First-principles data

formula & symmetry & case & method & computed band gap [eV] \\
\hline
trigonal Al2PAs & P3m1 & (11-20) in-plane biaxial strain of -1.2% & GW (G0W0 from PBE) & 2.1 \\
tetragonal LiBGeO4 & I-4 & under 3 GPa pressure & GW (G0W0 from PBE) & 7.7 \\